At the r²SCAN with HSE06 band edges level, a F_Se center in monoclinic Sc2Se2S (space group C2/m, monoclinic) shows a (0/1+) CTL above the VBM of 1.52 eV and a (0/1+) CTL below the CBM of 0.01 eV.